At the MACE-MPA-0 (machine-learned potential) level, the (0 0 1) Cu4Ru2La3 surface (C2/m) (film 8.0 angstroms in thickness) shows a surface energy σ of 0.9 J/m^2.